Formula & Space group & Theory & Remark & Result \\
\hline
antifluorite Li$_2$Se & Fm-3m & B3LYP & - & volume of the unit cell 218.9 Å³; number of atoms in the cell 12; volume per atom 18.24 Å³ \\
NaY$_2$Al$_7$C$_7$ & P-6m2 & r2SCAN & - & volume of the unit cell (17 atoms) 218.4 Å³ \\
V$_6$PtNi & Pm-3 & PET-OMat-S (machine-learned potential) & - & volume of the unit cell 106.9 Å³; number of atoms in the cell 8 \\
hexagonal FeTe & - & PBEsol & - & volume of the unit cell 71.24 Å³; number of formula units Z 2 \\
BaSrTi2O6 & Fm-3m & CHGNet 0.3.0 (machine-learned potential) & - & volume of the unit cell (40 atoms) 508.1 Å³ \\
Mg$_2$Cu & Fddd & PBE+D3 & - & volume of the unit cell (Z = 16) 824.6 Å³ \\
Mg$_2$TeO$_5$ & Cmcm & r2SCAN & - & volume of the unit cell 389.6 Å³; number of formula units Z 4 \\
Li$_3$Pt$_2$Bi$_2$ & R3m & r²SCAN+rVV10 & - & volume of the unit cell (hexagonal axes) 390.2 Å³; number of atoms in the cell 21; volume per atom 18.58 Å³ \\
SrLaF5 & C2/c & r2SCAN & - & volume of the unit cell 422.3 Å³; number of formula units Z 4 \\
TbAl$_2$ & P6/mmm & r2SCAN & - & volume of the unit cell 63.00 Å³; number of formula units Z 1 \\
RbHI3 & C2/m & r²SCAN+rVV10 & - & volume of the unit cell 850.2 Å³; number of atoms in the cell 20 \\
Be$_2$Si$_2$BiAs$_3$ & C2 & TPSS & - & volume of the unit cell (16 atoms) 337.4 Å³ \\
PbIrO$_4$ & P1 & r2SCAN & - & volume of the unit cell 305.3 Å³; number of formula units Z 4 \\
SrSnP$_2$O$_8$ & C2/m & r2SCAN & - & volume of the unit cell 319.6 Å³; number of formula units Z 2; volume per atom 13.32 Å³ \\
TiTaVN3 & Imm2 & LAK & - & volume of the unit cell (12 atoms) 119.5 Å³ \\
ScCuTi$_2$O$_6$ & I-42m & PBE & - & volume of the unit cell (Z = 2) 214.1 Å³; volume per atom 10.71 Å³ \\
NaBH$_4$ & P4$_2$/nmc & HSE06+D3 & - & volume of the unit cell 101.4 Å³; number of atoms in the cell 12 \\
MnZn & Pm-3m & RPBE & doubtful & volume of the unit cell 29.43 Å³; number of formula units Z 1 \\
L12 Fe$_3$Pt & Pm-3m & PET-OMat-S (machine-learned potential) & - & volume of the unit cell (4 atoms) 52.24 Å³; volume per atom 13.06 Å³ \\
ScAg$_2$AsS$_4$ & P2/m & HSE06 & - & volume of the unit cell (8 atoms) 153.7 Å³ \\
FrPbBi & Imm2 & r2SCAN & - & volume of the unit cell (12 atoms) 550.6 Å³; volume per atom 45.88 Å³ \\
BaSm$_2$CuO$_5$ & Pnma & revPBE+D3 & - & volume of the unit cell (36 atoms) 520.6 Å³; volume per atom 14.46 Å³ \\
NaSb & P2$_1$/c & PBEsol & - & volume of the unit cell 464.7 Å³; number of atoms in the cell 16 \\
HfSnSi$_2$O$_8$ & I-4m2 & PBE & - & volume of the unit cell (Z = 2) 264.4 Å³ \\